formula	symmetry	functional	remark	result
BeRu3MoSi2	Pnma	r2SCAN	-	net moment 0.00 μB/formula unit
LiNiPdGe	Pnma	r2SCAN	-	total magnetic moment per formula unit 0.00 μB
TaTlO4	Pnc2	HSE06	-	magnetic moment per formula unit 0.00 μB
BiTaTi	P4/nmm	r²SCAN+rVV10	-	magnetic moment 0.00 μB/formula unit
tungsten thiotetrabromide (WSBr4)	I4	r²SCAN+rVV10	-	total magnetization 0.00 μB per formula unit
scandium monoxide (ScO)	Fm-3m	r²SCAN+rVV10	-	net magnetic moment 0.00 μB per formula unit
CrNa4O2F3	C2/m	r²SCAN+rVV10	-	total magnetic moment per formula unit 0.00 μB
MnYbSi	P4/nmm	r2SCAN	-	net moment per formula unit 0.00 μB
Ta3Hf2Ge4	P21/c	r2SCAN	-	magnetic moment 0.00 μB/formula unit
PdMn3	Pm-3m	HSE06	-	net magnetic moment 11.76 μB per formula unit
WInBiSe5	P-1	r²SCAN+rVV10	-	net magnetic moment 0.00 μB per formula unit
Na5CuI4	I4/mmm	r²SCAN+rVV10	-	magnetic moment 0.00 μB/formula unit
FeEuC2	Amm2	r2SCAN	-	magnetic moment per formula unit 4.98 μB
ErLiO2	I41/amd	r2SCAN	4f moments left out	magnetic moment 0.00 μB/formula unit
CoAgAl2	P4/mmm	PBEsol	doubtful; other calculations of this phase find no net moment	magnetic moment per formula unit 0.51 μB
FePt3	Pmmm	r2SCAN	-	total magnetization 4.27 μB per formula unit
AlBe3CuO5	P3m1	r2SCAN	-	magnetic moment per formula unit 0.00 μB
AuCu3F8	C2/m	r²SCAN+D3(BJ)	not the ground state	total magnetization 2.00 μB per formula unit
RuMnI6	C2/m	HSE06	another spin order may be lower	magnetic moment per formula unit 6.99 μB
SnSiS3	P21/c	PBE	-	magnetic moment per formula unit 0.00 μB
orthorhombic calcium hafnate	-	r2SCAN	-	total spin moment per formula unit 0.00 μB
Sn2FeMn	Fm-3m	HSE12s	another spin order may be lower	total spin moment per formula unit 7.53 μB
VCaP4O12	C2/c	r²SCAN+U	the magnetic order is undecided	total magnetic moment 3.00 μB per formula unit
LiRhAl2	R-3m	r2SCAN	-	magnetic moment 0.00 μB per formula unit